crystal & space group & system & expt. & functional & remark & result \\
\hline
OsRuFe₂P₈ & #12 & -1% [001] uniaxial strain & - & r²SCAN & - & lowest optical phonon at the zone centre (negative if imaginary) 131.1 cm⁻¹ \\
Sn₂GeSi₉ & #156 & - & - & SevenNet-l3i5 (machine-learned potential) & - & lowest optical phonon at the zone centre (negative if imaginary) 37.46 cm⁻¹ \\
CdZnGe2Bi4 & I-4 & -3% biaxial strain in the (001) plane & - & PBEsol & - & lowest optical phonon at the zone centre (negative if imaginary) 15.28 cm⁻¹ \\
W3S8O & Cmmm & - & - & MACE-MPA-0 (machine-learned potential) & - & lowest optical phonon at the zone centre (negative if imaginary) -570.7 cm⁻¹ \\
C₄H₅N₃Te & #2 & - & - & rVV10 & - & lowest optical phonon at the zone centre (negative if imaginary) 36.17 cm⁻¹ \\
KAsF6 & R-3 & - & - & PBEsol & doubtful: the cell may not be fully relaxed & lowest optical phonon at the zone centre (negative if imaginary) 30.82 cm⁻¹ \\
SrAg₂PbS₄ & #121 & -0.75% [100] uniaxial strain & - & PBEsol & - & lowest optical phonon at the zone centre (negative if imaginary) 52.07 cm⁻¹ \\
germanium carbide (GeC) & #187 & -2% (0001) biaxial strain & - & CHGNet 0.3.0 (machine-learned potential) & - & lowest optical phonon at the zone centre (negative if imaginary) 50.51 cm⁻¹ \\
La₂Pt₂Zn & #71 & - & - & SevenNet-0 (machine-learned potential) & doubtful: it relaxed to a cell whose proportions differ from the given one's by over 8% & lowest optical phonon at the zone centre (negative if imaginary) 47.31 cm⁻¹ \\
CaMnF6 & R-3 & -4.5% uniaxial strain along [0001], other dimensions held & - & r²SCAN & - & lowest optical phonon at the zone centre (negative if imaginary) 122.3 cm⁻¹ \\
InGaSSe & #12 & - & - & r2SCAN+rVV10 & - & lowest optical phonon at the zone centre (negative if imaginary) 36.14 cm⁻¹ \\
Ta₃V₂W & #65 & using the Ta₃Nb₂W cell parameters & - & HSE06 & - & lowest optical phonon at the zone centre (negative if imaginary) 91.63 cm⁻¹ \\
CaMnWO6 & P312 & - & - & MACE-MPA-0 (machine-learned potential) & - & lowest optical phonon at the zone centre (negative if imaginary) 112.1 cm⁻¹ \\
Ti₂AgAl₃ & #156 & - & - & PBEsol & - & lowest optical phonon at the zone centre (negative if imaginary) 55.41 cm⁻¹; resistivity from phonons at 300 K (in the basal plane) 48.94 μΩ cm; resistivity from phonons at 300 K (along c) 93.07 μΩ cm; electron-phonon coupling constant λ 0.786; electrons' mean free path at 300 K 2.340 nm \\
Zn2STe & P3m1 & - & - & Stillinger-Weber (force field) & - & lowest optical phonon at the zone centre (negative if imaginary) 49.32 cm⁻¹ \\
CaLaIrCu & #156 & - & - & PET-OMat-S (machine-learned potential) & - & lowest optical phonon at the zone centre (negative if imaginary) 75.32 cm⁻¹ \\
TaNbCo₄Al₆ & #139 & using the TaNbRh₄Al₆ cell parameters & - & r²SCAN & - & lowest optical phonon at the zone centre (negative if imaginary) 101.2 cm⁻¹ \\
PtCo₃ & #221 & - & - & r²SCAN & - & lowest optical phonon at the zone centre (negative if imaginary) 127.3 cm⁻¹ \\
Pt₂Cu₂AsPS₄ & #8 & at p = 12 GPa & - & r²SCAN & - & lowest optical phonon at the zone centre (negative if imaginary) 83.78 cm⁻¹ \\
SrBeAsH & P3m1 & - & - & MACE-MPA-0 (machine-learned potential) & - & lowest optical phonon at the zone centre (negative if imaginary) 138.1 cm⁻¹ \\
Ba₃Hf₂O₇ & #139 & biaxially strained by +1.5% in the (100) plane, cell otherwise fixed & - & PBEsol & - & lowest optical phonon at the zone centre (negative if imaginary) 57.40 cm⁻¹; mean electronic relative permittivity 4.537; long-wavelength refractive index (mean over directions) 2.130 \\
HfTi₃C₄ & #65 & - & - & PET-OMat-S (machine-learned potential) & - & lowest optical phonon at the zone centre (negative if imaginary) 186.6 cm⁻¹ \\
lutetium tantalate (LuTaO₄) & #13 & +1.6% [010] uniaxial strain & - & PET-MAD-S 1.6 (machine-learned potential) & - & lowest optical phonon at the zone centre (negative if imaginary) 89.82 cm⁻¹ \\
ScIrGa₂ & #63 & at p = 3 GPa & - & r²SCAN & - & lowest optical phonon at the zone centre (negative if imaginary) 65.94 cm⁻¹ \\
Zr₂PtPdAl₂ & #187 & - & - & PET-OMAD-S (machine-learned potential) & - & lowest optical phonon at the zone centre (negative if imaginary) 67.77 cm⁻¹ \\
LiScO2 & I-42d & - & - & MACE-MPA-0 (machine-learned potential) & - & lowest optical phonon at the zone centre (negative if imaginary) 191.3 cm⁻¹ \\
HgMg₃SeTe₃ & #156 & - & - & PBEsol & - & lowest optical phonon at the zone centre (negative if imaginary) 21.05 cm⁻¹ \\
NbAu₂ & #71 & - & - & r²SCAN & - & lowest optical phonon at the zone centre (negative if imaginary) 82.38 cm⁻¹ \\
Sr₂Au₂ZnSi₅ & #38 & - & - & PBEsol & - & lowest optical phonon at the zone centre (negative if imaginary) 69.02 cm⁻¹ \\
wurtzite zinc oxide & - & +1% [1-100] uniaxial strain & unstrained ZnO (P63mc): thermal conductivity = 54 W/(m K) (single crystal, along c, 300 K); unstrained ZnO (wurtzite, P63mc): thermal conductivity = 60 W/(m K) (300 K), thermal conductivity = 60 W/(m K) (in the basal plane) & PBEsol & - & lowest optical phonon at the zone centre (negative if imaginary) 88.37 cm⁻¹; mean lattice thermal conductivity at 300 K 45.86 W/(m K); lattice thermal conductivity across the c axis at 300 K 44.61 W/(m K); lattice thermal conductivity along the c axis at 300 K 48.38 W/(m K); mean lattice thermal conductivity at 300 K with a single isotope of each element 50.72 W/(m K) \\
magnesium orthogermanate (Mg₂GeO₄) & #74 & +1% [001] uniaxial strain & - & HSE06 & - & lowest optical phonon at the zone centre (negative if imaginary) 159.2 cm⁻¹ \\
PdSbAs & #31 & biaxially strained by +1.6% in the (001) plane, cell otherwise fixed & - & PBEsol & - & lowest optical phonon at the zone centre (negative if imaginary) 77.82 cm⁻¹ \\